Calculated properties

With DFT (r2SCAN), we obtain for trigonal AcAlRuO6 (P-31c) a volume per atom of 13.2 A^3/atom. Calculations on tetragonal MnRuO4 (I41md) with r²SCANh yield a calculated band gap of 0.80 eV. Calculations on orthorhombic DyCoO3 (Pnma) with r²SCAN+U shifted to the HSE06 gap yield a refractive index at 589 nm for light polarized along a of 2.51, a refractive index at 589 nm for light polarized along b of 2.45 and a real part of the refractive index for E ∥ c at 589 nm of 2.46. Calculations on KAsTe3 (Immm) with mBEEF yield a calculated band gap of 0.00 eV. Calculations on monoclinic AmAt2·2H2O (C2/c) with r²SCAN shifted to the HSE06 gap yield an index of refraction at 589 nm for light polarized 8° from the c-axis of 2.15, a refractive index at 589 nm for light polarized along b of 2.20 and a refractive index at 589 nm for light polarized almost perpendicular to the bc plane of 2.23. Calculations on orthorhombic CdHg2Zn3S6 (Pmm2) with TASK yield a conduction-band effective mass of 0.20 m_e. With r²SCAN+SOC, we obtain for conduction electrons in orthorhombic ScNiSi3 (Cmmm) (remark: The undoped crystal's own electrons and holes change the coefficient by 10 μV/K or more up to 10²¹ per cm³ at 300 K, up to 10²¹ at 600 K and up to 10²¹ at 900 K, and the second set's often at heavier doping and lower temperature too. Those values, of which some even have their sign reversed, hang on the overlap, and on giving electrons and holes the same relaxation time) a Seebeck coefficient S at T = 900 K and doping concentration 1e+21 cm⁻³ of 11 uV/K. Calculations on AgCO2N3 (Pbcm) with DFT (r2SCAN) yield an E_above_hull of 770 meV per atom, a cohesive energy (E_coh) of 4.18 eV per atom and a density of 3.33 g/cm^3. Calculations on triclinic ordered Ga0.2Sc0.6Al0.2N (P1) with DFT (PBEsol) yield a Hill shear modulus of 52.28 GPa, an isotropic Young's modulus in the Voigt–Reuss–Hill (VRH) scheme of 141.6 GPa, a frequency of the highest optical mode at Γ in the computed cell of 635.7 cm^-1, a ΔH_mix relative to GaAl4N5 (I-4) and GaSc4N5 (I-4) of 33.14 meV per atom, a ν_VRH of 0.354 and a longitudinal sound velocity v_l (polycrystalline) of 7.706 km/s. Calculations on CuInGa (P42/mmc) with DFT (r2SCAN) yield an imaginary part of the interband dielectric function at 0.5 eV of 51, an imaginary part of the interband dielectric function at 0.75 eV of 37, an imaginary part of the interband dielectric function at 1 eV of 26, an imaginary part of the interband dielectric function at 1.25 eV of 15, an imaginary part of the interband dielectric function at 1.5 eV of 16 and an imaginary part of the interband dielectric function at 2 eV of 29. With SOGGA, we obtain for tetragonal BaMgBiH (P4/nmm) a ΔH_f of -0.65 eV per atom. With r²SCAN+U+rVV10, we obtain for Na5TiCl8 (Cmmm) an E_above_hull of 5 meV per atom and a density of 2.21 g/cm^3.